Formula; Symmetry; Method; Remark; Result
Cr₃Ga/BAs(001) stack; -; r2SCAN with HSE06 band edges; this method failed its lab check; "n-type SBH 0.96 eV; p-type SBH 0.80 eV"
HfTiGe2O8; I-4m2; HSE; -; "calculated lowest direct bandgap 4.70 eV; calculated energy gap including spin-orbit interaction 4.50 eV; calculated minimum vertical band gap in the presence of SOC 4.70 eV"